First-principles data

With r2SCAN, we obtain for Ba$_{2}$In$_{2}$Ge (space group C2/m, #12) a V$_{zz}$(Ge) of -6.14 ×10²¹ V/m², a Ge-site field-gradient asymmetry parameter of 0.24, a Ge quadrupolar coupling magnitude of 29.1 MHz and a highest ν$_{NQR}$(Ge) of 4.83 MHz.
Calculations on Mg$_{6}$RhCu$_{2}$ (space group P-3m1, #164) with r2SCAN yield a V$_{zz}$(Cu) of -0.39 ×10²¹ V/m², a Cu-site field-gradient asymmetry parameter of 0.00, a Cu quadrupolar coupling magnitude of 2.08 MHz and a highest ν$_{NQR}$(Cu) of 1.04 MHz.
Calculations on NbPdPt$_{2}$ (space group Pmmn, #59) with r2SCAN yield a V$_{zz}$(Nb) of 4.62 ×10²¹ V/m², a Nb-site field-gradient asymmetry parameter of 0.22, a Nb quadrupolar coupling magnitude of 35.8 MHz, a highest ν$_{NQR}$(Nb) of 5.94 MHz, a V$_{zz}$(Pd) of 7.84 ×10²¹ V/m² and a Pd-site field-gradient asymmetry parameter of 0.33.
Calculations on SrHgCdF$_{6}$ (space group P-31c, #163) with r2SCAN yield a V$_{zz}$(F) of -6.10 ×10²¹ V/m² and a F-site field-gradient asymmetry parameter of 0.47.
With r2SCAN, we obtain for Cr$_{4}$Ni$_{15}$Zn (space group P4/mmm, #123) a V$_{zz}$(Zn) of 0.30 ×10²¹ V/m², a Zn-site field-gradient asymmetry parameter of 0.00, a Zn quadrupolar coupling magnitude of 0.877 MHz and a highest ν$_{NQR}$(Zn) of 0.263 MHz.
With r2SCAN, we obtain for CuPdSe$_{4}$ (space group C2/m, #12) a V$_{zz}$(Cu) of -2.06 ×10²¹ V/m², a Cu-site field-gradient asymmetry parameter of 0.22, a Cu quadrupolar coupling magnitude of 11.0 MHz and a highest ν$_{NQR}$(Cu) of 5.53 MHz.
Calculations on Y$_{4}$GaGe$_{3}$ (space group Pmm2, #25) with r2SCAN yield a V$_{zz}$(Ga) of -6.13 ×10²¹ V/m², a Ga-site field-gradient asymmetry parameter of 0.68, a Ga quadrupolar coupling magnitude of 25.4 MHz and a highest ν$_{NQR}$(Ga) of 13.6 MHz.
Calculations on ZrCu$_{4}$Zn$_{4}$ (space group I4/mmm, #139) with r2SCAN yield a V$_{zz}$(Zr) of -6.38 ×10²¹ V/m², a Zr-site field-gradient asymmetry parameter of 0.00, a Zr quadrupolar coupling magnitude of 27.2 MHz, a highest ν$_{NQR}$(Zr) of 8.15 MHz, a V$_{zz}$(Cu) of -2.13 ×10²¹ V/m² and a Cu-site field-gradient asymmetry parameter of 0.49.
Calculations on CaIn$_{2}$As$_{2}$ (space group P6$_{3}$/mmc, #194) with r²SCAN+rVV10 yield a V$_{zz}$(Ca) of 0.46 ×10²¹ V/m², a Ca-site field-gradient asymmetry parameter of 0.00, a Ca quadrupolar coupling magnitude of 0.458 MHz, a highest ν$_{NQR}$(Ca) of 0.098 MHz, a V$_{zz}$(In) of -10.4 ×10²¹ V/m² and an In-site field-gradient asymmetry parameter of 0.00.
Calculations on NaBeVO4 (space group I-4) with r2SCAN yield a V$_{zz}$(Na) of 1.02 ×10²¹ V/m², a Na-site field-gradient asymmetry parameter of 0.00, a Na quadrupolar coupling magnitude of 2.55 MHz, a highest ν$_{NQR}$(Na) of 1.28 MHz, a V$_{zz}$(Be) of 0.02 ×10²¹ V/m² and a Be-site field-gradient asymmetry parameter of 0.00.
Calculations on BaAg$_{4}$Al$_{9}$ (space group I4/mcm, #140) with r2SCAN yield a V$_{zz}$(Ba) of 1.66 ×10²¹ V/m², a Ba-site field-gradient asymmetry parameter of 0.00, a Ba quadrupolar coupling magnitude of 9.46 MHz, a highest ν$_{NQR}$(Ba) of 4.73 MHz, a V$_{zz}$(Ag) of -3.38 ×10²¹ V/m² and an Ag-site field-gradient asymmetry parameter of 0.84.
With r²SCAN+rVV10, we obtain for La$_{2}$SiCl$_{2}$ (space group P-3m1, #164) a V$_{zz}$(La) of 4.78 ×10²¹ V/m², a La-site field-gradient asymmetry parameter of 0.00, a La quadrupolar coupling magnitude of 23.8 MHz, a highest ν$_{NQR}$(La) of 5.10 MHz, a V$_{zz}$(Si) of -0.45 ×10²¹ V/m² and a Si-site field-gradient asymmetry parameter of 0.00.
Calculations on ScZr2Ga9 (space group P4/mmm) with r2SCAN yield a V$_{zz}$(Sc) of 0.54 ×10²¹ V/m², a Sc-site field-gradient asymmetry parameter of 0.00, a Sc quadrupolar coupling magnitude of 2.85 MHz, a highest ν$_{NQR}$(Sc) of 0.610 MHz, a V$_{zz}$(Zr) of -0.22 ×10²¹ V/m² and a Zr-site field-gradient asymmetry parameter of 0.00.
Calculations on YGeSe (space group P4/nmm, #129) with r2SCAN yield a V$_{zz}$(Se) of -3.79 ×10²¹ V/m² and a Se-site field-gradient asymmetry parameter of 0.00.
Calculations on BaCa2MgSi2O8 (space group P-3) with r2SCAN yield a V$_{zz}$(Si) of -2.64 ×10²¹ V/m² and a Si-site field-gradient asymmetry parameter of 0.00.
With r2SCAN, we obtain for MgHf8 (space group I4/mmm) a V$_{zz}$(Mg) of -0.33 ×10²¹ V/m², a Mg-site field-gradient asymmetry parameter of 0.00, a Mg quadrupolar coupling magnitude of 1.58 MHz and a highest ν$_{NQR}$(Mg) of 0.475 MHz.
With r²SCAN+rVV10, we obtain for Cs3PaSn2Te6 (space group C2/m) a V$_{zz}$(Pa) of 12.2 ×10²¹ V/m², a Pa-site field-gradient asymmetry parameter of 0.15, a V$_{zz}$(Sn) of -1.96 ×10²¹ V/m² and a Sn-site field-gradient asymmetry parameter of 0.21.
With r2SCAN, we obtain for YInAl$_{2}$ (space group P4/mmm, #123) a V$_{zz}$(Al) of 2.30 ×10²¹ V/m², an Al-site field-gradient asymmetry parameter of 0.14, an Al quadrupolar coupling magnitude of 8.14 MHz and a highest ν$_{NQR}$(Al) of 2.43 MHz.
Calculations on filled skutterudite LaCo$_{4}$Sb$_{12}$ with r2SCAN yield a V$_{zz}$(La) of 0.00 ×10²¹ V/m², a V$_{zz}$(Co) of 0.09 ×10²¹ V/m², a Co-site field-gradient asymmetry parameter of 0.00, a Co quadrupolar coupling magnitude of 0.927 MHz, a highest ν$_{NQR}$(Co) of 0.199 MHz and a V$_{zz}$(Sb) of -13.9 ×10²¹ V/m².
With r²SCAN+rVV10, we obtain for Ba$_{4}$OI$_{6}$ (space group P6$_{3}$mc, #186) a V$_{zz}$(O) of 0.50 ×10²¹ V/m², an O-site field-gradient asymmetry parameter of 0.00, an O quadrupolar coupling magnitude of 0.312 MHz and a highest ν$_{NQR}$(O) of 0.094 MHz.
With r2SCAN, we obtain for GaNpO$_{4}$(OH)$_{2}$ (space group P-1, #2) a V$_{zz}$(H) of 3.98 ×10²¹ V/m², a H-site field-gradient asymmetry parameter of 0.09, a H quadrupolar coupling magnitude of 0.275 MHz and a highest ν$_{NQR}$(H) of 0.212 MHz.
Calculations on CuZrTe$_{2}$ (space group P2$_{1}$/m, #11) with r²SCAN+rVV10 yield a V$_{zz}$(Cu) of 1.47 ×10²¹ V/m², a Cu-site field-gradient asymmetry parameter of 0.50, a Cu quadrupolar coupling magnitude of 7.83 MHz, a highest ν$_{NQR}$(Cu) of 4.08 MHz, a V$_{zz}$(Zr) of -3.93 ×10²¹ V/m² and a Zr-site field-gradient asymmetry parameter of 0.66.
Calculations on C$_{21}$H$_{34}$O$_{4}$SSi (space group P1, #1) with r²SCAN+rVV10 yield a V$_{zz}$(Si) of 4.41 ×10²¹ V/m², a Si-site field-gradient asymmetry parameter of 0.15, a V$_{zz}$(S) of -2.19 ×10²¹ V/m², a S-site field-gradient asymmetry parameter of 0.51, a S quadrupolar coupling magnitude of 3.68 MHz and a highest ν$_{NQR}$(S) of 1.92 MHz.
Calculations on Li$_{2}$SnN$_{2}$ (space group P-3m1, #164) with r2SCAN yield a V$_{zz}$(Li) of 0.017 ×10²¹ V/m², a Li-site field-gradient asymmetry parameter of 0.00, a Li quadrupolar coupling magnitude of 0.016 MHz, a highest ν$_{NQR}$(Li) of 0.008 MHz, a V$_{zz}$(Sn) of 1.34 ×10²¹ V/m² and a Sn-site field-gradient asymmetry parameter of 0.00.